At the EAM (force field) level, CoNi₅ in No. 10 shows a unit cell volume of 67.41 Å³ and a number of formula units Z of 1.

According to rVV10, ZrSnS₄ in No. 10 has a unit cell volume (Z = 1) of 140.9 Å³.

According to PBEsol, Ti₃SiO₈ in No. 10 has a unit cell volume of 116.8 Å³ and a number of atoms in the cell of 12.

According to LDA, Li2Cu3Ni3 in Fmmm has a unit cell volume of 334.5 Å³ and a number of formula units Z of 4.

At the PBEsol level, HfMo₃N₄ in No. 187 shows a unit cell volume of 81.70 Å³, a number of atoms in the cell of 8 and a volume per atom of 10.21 Å³.

At the SevenNet-l3i5 (machine-learned potential) level, NiZnGaAl in No. 216 shows a unit cell volume (Z = 4) of 223.3 Å³ and a volume per atom of 13.96 Å³.

According to r2SCAN+rVV10, LiLuTeSe in No. 164 has a unit cell volume of 196.0 Å³, a number of formula units Z of 2 and a volume per atom of 24.50 Å³.

At the AM05 level, ZrNbRu2 in Fm-3m shows a unit cell volume of 257.4 Å³ and a number of formula units Z of 4.